Calculated properties

tetragonal AgCuAl2Te4 in I-4, tetragonal, +3% biaxial strain in the (100) plane, other dimensions held by r2SCAN → lowest zone-centre optic mode frequency (negative when imaginary) 47.45 cm^-1
tetragonal OsSi2 in P4/mmm, tetragonal by HSE06 → lowest zone-centre optic mode frequency (negative when imaginary) 167.3 cm^-1
tetragonal InAl2P2N in I-4m2, tetragonal by PET-OMat-S (machine-learned potential) → lowest zone-centre optic mode frequency (negative when imaginary) 81.42 cm^-1
rhombohedral SrNiAgGa in R3m, rhombohedral, on the lattice of SrNiCuGa by HSE06 → lowest zone-centre optic mode frequency (negative when imaginary) 91.15 cm^-1
VFeF6 in R-3 by r2SCAN → lowest zone-centre optic mode frequency (negative when imaginary) 119.2 cm^-1
Cs2SeI4 in I4/mmm by optB88-vdW → lowest zone-centre optic mode frequency (negative when imaginary) 11.59 cm^-1
Sc2HfN3 in Immm by MACE-MPA-0 (machine-learned potential) → lowest zone-centre optic mode frequency (negative when imaginary) 165.3 cm^-1
trigonal SrLuZn2Si2 in P-3m1, trigonal by MACE-MPA-0 (machine-learned potential) → lowest zone-centre optic mode frequency (negative when imaginary) 83.06 cm^-1
TaMo6 in R-3m, -2% biaxial strain in the (0001) plane by EAM (force field) → lowest zone-centre optic mode frequency (negative when imaginary) 145.4 cm^-1
trigonal HfZrPtS6 in P3m1, trigonal by rVV10 → lowest zone-centre optic mode frequency (negative when imaginary) 23.23 cm^-1
TiZrCGe in P-6m2 by MACE-MPA-0 (machine-learned potential) → lowest zone-centre optic mode frequency (negative when imaginary) 79.03 cm^-1
cubic NbW in Fd-3m, cubic by PBEsol (remark: doubtful: differences from other cells or methods may come from unequal k-meshes, smearings or other settings) → lowest zone-centre optic mode frequency (negative when imaginary) 171.5 cm^-1
Ag2ZnSnTe4 in I-4, +2.25% biaxial strain in the (001) plane, other dimensions held by PET-OMat-S (machine-learned potential) → lowest zone-centre optic mode frequency (negative when imaginary) 33.12 cm^-1
NbIrSi in F-43m by LDA → lowest zone-centre optic mode frequency (negative when imaginary) 236.7 cm^-1
orthorhombic RbCa2TaO5 in Immm, orthorhombic by r2SCAN+D3(BJ)-ATM → lowest zone-centre optic mode frequency (negative when imaginary) 97.40 cm^-1, average high-frequency dielectric constant 3.748, long-wavelength refractive index n_∞ averaged over polarisation directions 1.936
scheelite-type AgTcO4 by PBEsol → lowest zone-centre optic mode frequency (negative when imaginary) 69.76 cm^-1